With DFT-r2SCAN, we obtain for YNiAs (P-6m2) an Y-site V_zz of 0.42 ×10²¹ V/m², a quadrupole asymmetry parameter for yttrium of 0.00, a Ni-site V_zz of 3.94 ×10²¹ V/m², a quadrupole asymmetry parameter for nickel of 0.00, a Ni quadrupolar coupling magnitude of 15.4 MHz and a highest-frequency Ni NQR line of 7.71 MHz.
With DFT-r2SCAN, we obtain for CaTaF7 (P21/m) (at 300 K) a phonon frequency below which 50% of the heat is carried for a grain size of 100 nm of 62 cm-1 and a phonon frequency below which 90% of the heat is carried for a grain size of 100 nm of 510 cm-1.
Calculations on Hf5Se3S (Cm) (in the unit cell of Ti5Se3S) with DFT-PBEsol yield a density of states within about 0.2 eV of the Fermi energy of 0.459 states/eV per atom.
Calculations on Bi2NiMnO6 (C2/c) (at 300 K) with r2SCAN+U yield a lattice component of thermal conductivity (κ_l) of 2.5 W/(m·K), a κ_L (isotopically pure) of 2.5 W/(m·K), a κ_L at 100 nm grain size of 1.9 W/(m·K), a phononic thermal diffusivity of 0.89 mm²/s, a constant-volume volumetric heat capacity ρc_v of 2.84 MJ/(m³ K) and a heat-capacity-weighted anharmonic linewidth-to-frequency ratio in percent of 3.4.
Calculations on LaAg3Zn2 (Cmcm) with DFT-r2SCAN yield an intraband plasma frequency of 3.53 eV, a root-mean-square Fermi velocity of 5.10 ×10⁵ m/s, a ρ_0λ product of 22.5 ×10⁻¹⁶ Ω m², a lowest free-carrier plasma energy of 3.25 eV, a maximum plasma energy ħω_p of 3.89 eV and a resistivity × MFP along the best axis of 18.3 ×10⁻¹⁶ Ω m².
Calculations on Au8Al3 (R-3c) with DFT-r2SCAN yield a ΔH_f of -0.3 eV/atom.
With r2SCAN shifted to the HSE06 gap, we obtain for LiNpF6 (Fm-3m) a direct absorption edge (α = 10 μm⁻¹) of 6.29 eV, a 589 nm absorption coefficient due to k-conserving transitions of 0.00 per μm and an ideal solar cell efficiency for a 0.5 μm thick absorber with direct absorption only of 0.3 %.
Calculations on CoPt2O6 (P-31m) (300 K) with r2SCAN+U yield a third- to second-order force ratio F_3/F_2 in percent at classical thermal displacements of 13, a 100 × τ_4ph⁻¹/τ_total⁻¹ for heat-carrying modes of 5 and a percentage of lattice thermal conductivity from wave-like tunnelling of 1.